Simulation summary

According to r2SCAN+U, RaSrCu3AmO7 (space group Pmm2) (remark: One compound that might be among its lowest competing phases, Ra8Sr2Cu15Am5O35 (structure by analogy, space group Pmm2, with 65 atoms in its primitive cell), went uncalculated, so the energy above the hull may be too low) has an energy above hull of 88 meV/atom. According to r2SCAN+rVV10, Be2Te7Cl6 (space group Pnnm) has an energy above hull of 0.0 meV/atom, a cohesive energy of 3.04 eV/atom, a density of 4.24 g/cm³ and a formation energy with spin-orbit coupling of -0.826 eV/atom.